Computed values

Mg5Sn2 (#72) by r2SCAN → avg. Bader charge (Mg) 1.35 e, avg. Bader charge (Sn) -3.37 e
MgZn3Hg2O6 (Pm) by r2SCAN → formation energy from the elements -1.38 eV atom⁻¹
BaCa2Al9 (#166), Ba 3d level, reference: barium, in space group 229 by r2SCAN → binding energy below the Fermi energy 778.91 eV, core-level binding energy shift -1.59 eV, initial-state component of the XPS chemical shift -1.77 eV, screening correction to the initial-state core-level shift 0.18 eV
SnZnSSe (#156), freestanding sheet, 3-layer slab by LDA → cleaving energy 0.32 J/m²
AsSb3Se3Te3 (#6) by LDA → lowest optical-branch frequency at the BZ center (negative for an imaginary mode) 42.28 cm^-1
BaP (#187) by PBE0 → theoretical lowest direct bandgap 2.005 eV
SnS(100)/KDyS2(10-14) stack by r²SCAN+rVV10 → interfacial work of separation 0.476 J/m², shortest nearest-neighbor distance across the interface 2.88 Å, interface dipole 0.627 eV
CsScO2 (#122) by r2SCAN → volume 20.7 A^3/atom
K3TmNb2O8 (#164) by r2SCAN → energy separation between the two highest valence bands 0.00 eV
C16H14Ag4I5N (#7) by r²SCAN+rVV10 → avg. Bader charge (Ag) 0.33 e, avg. Bader charge (C) 0.05 e, avg. Bader charge (N) -1.32 e, avg. Bader charge (H) 0.09 e, avg. Bader charge (I) -0.41 e
Li3BrICl (Cc) by PBEsol → incompressibility 20 GPa
Hf2ZrN (Cmmm) by PBEsol → incompressibility 144 GPa
MgMoO4 (#15) by r²SCAN+rVV10 → hull distance 45 meV per atom, cohesive energy per atom 5.69 eV atom⁻¹, density ρ 4.39 g/cc
Gd2SnS5 (#55) by r2SCAN → average phonon frequency of the Gd atoms 102 cm^-1, average phonon frequency of the Sn atoms 136 cm^-1, average phonon frequency of the S atoms 237 cm^-1
Si2ON2 (#36), evaluated at temperature T = 300 K by r2SCAN → frequency ω at which the normalized cumulative κL reaches 50% 121 cm^-1, frequency ω at which the normalized cumulative κL reaches 90% 321 cm^-1
Fe3Rh (#123) by r2SCAN → unscreened free-carrier plasma energy ħω_p 5.29 eV, minimum unscreened plasma energy over polarizations 5.19 eV, lowest bulk plasmon energy 8.82 eV, αs (opaque sample) 39 %, daylight transmission at 10 nm thickness 17 %, spectral width of the hyperbolic regime 0.00 eV
AgCd2AlO4 (#121) by r2SCAN → hole effective mass in the ab plane 1.7 mₑ, m*h,∥c 19 mₑ
Cr2Pu3N6 (I4/mmm) by r2SCAN → electric field gradient (EFG) Vzz at chromium nuclei 6.10 ×10²¹ V/m², quadrupole asymmetry parameter for chromium 0.00, magnitude of e²qQ/h at the Cr site 22.1 MHz, highest pure quadrupole resonance frequency of chromium 11.1 MHz
Zr3S2SeTe3 (#146) by rev-vdW-DF2 → R(589 nm) 31.40 %, refractive index at a wavelength of 589 nm 2.264, optical extinction coefficient at a wavelength of 589 nm 1.596, refractive index at a wavelength of 193 nm 1.856, optical extinction coefficient at a wavelength of 193 nm 1.749
Ge4RuP4 (P1), -3% biaxial strain in the (001) plane by PET-MAD-S 1.6 (machine-learned potential) (remark: without LO-TO splitting) → highest-frequency Γ mode without LO–TO splitting 400 cm^-1
FrRhF6 (#148) by PBEsol → lowest optical-branch frequency at the BZ center (negative for an imaginary mode) 42.94 cm^-1
monoclinic HfO2, La–In complex (LaHf–InHf) by r2SCAN (remark: the host may rearrange around In_Hf–La_Hf(+1); a lower state of In_Hf–La_Hf(+1) may be missing; the host may rearrange around In_Hf–La_Hf(0)) → charge-state transition level (+/0) referenced to the VBM -0.56 eV
Ta2MoSi2 (#127) by r2SCAN → absorption cross section per particle volume (C_abs/V) for a small sphere immersed in water, 400 to 700 nm 13 μm²/μm³, absorption cross section per particle volume (C_abs/V) for a small sphere immersed in water, 700 to 1350 nm 4.7 μm²/μm³
CaIrGa4 (#51) by r2SCAN → volume 18.3 A^3/atom
La2PdRhO6 (C2/m) by r2SCAN → hull distance 71 meV per atom, cohesive energy per atom 5.69 eV atom⁻¹, density ρ 7.25 g/cc
La2InGe (Amm2), neutral In-on-La antisite (next to 3 Ge and 4 In), 28-atom cell, from the pure elements by PET-OMAD-S (machine-learned potential) → E_f 0.83 eV
LiGe2O2(AsO4) (#15) by r2SCAN → hole mass 26° off the ab-plane normal 1.5 mₑ, hole eff. mass (b direction) 2.9 mₑ, effective mass of holes in a direction inclined at 2° to [10−1] 10 mₑ
Y3ScO6 (#148) by r2SCAN → Frohlich parameter (hole) 4.8, electron Fröhlich coupling constant 1.9
Er6NiI10 (P-1) by r²SCAN+rVV10 → volume 35.1 A^3/atom
ThRhSi3 (#107) by r2SCAN → phonon energy ħω below which 50% of the resistivity ρ(77 K) arises 15 meV
Rb3Ca2PaS6 (C2/m) by HSE06 → theoretical minimum direct energy gap 3.53 eV, theoretical electronic band gap Eg with SOC included 3.43 eV, theoretical smallest same-k valence-to-conduction gap with SOC 3.43 eV
YF3 (Pnma), B migration by the interstitial mechanism, orthorhombic, charge -1, unpaired electrons: 2 by HSE06 (remark: In HSE06 the form with 0 unpaired electrons is 0.13 eV lower, and its own barrier is 1.29 eV) → (1 0 0) in-plane migration barrier 1.15 eV